DFT results

r²SCAN+rVV10 run on C12H28Cd3N30O2 (C2) finished: nitrogen 2p occupation number per atom = 3.9, occupied N 2p band center relative to the valence band maximum = -5.21 eV, hydrogen 1s occupation number per atom = 0.5, occupied H 1s band center relative to the valence band maximum = -8.15 eV
r2SCAN meta-GGA run on La2TiRh4Sb3 (P-4m2) finished: lanthanum 5d occupation number per atom = 2.2, occupied La 5d band center relative to the Fermi level = -2.39 eV, lanthanum 4f occupation number per atom = 0.2, occupied La 4f band center relative to the Fermi level = -1.80 eV, titanium 3d occupation number per atom = 2.7, occupied Ti 3d band center relative to the Fermi level = -1.86 eV
r2SCAN meta-GGA run on Sr₂AuIn₃ (No. 69) finished: gold 5d occupation number per atom = 9.7, occupied Au 5d band center relative to the Fermi level = -4.36 eV, indium 5s occupation number per atom = 1.3, occupied In 5s band center relative to the Fermi level = -5.56 eV, indium 5p occupation number per atom = 2.6, occupied In 5p band center relative to the Fermi level = -2.04 eV
r2SCAN meta-GGA run on BaCa4Mg5 (P4/mmm) finished: barium 5p occupation number per atom = 6.0, occupied Ba 5p band center relative to the Fermi level = -14.15 eV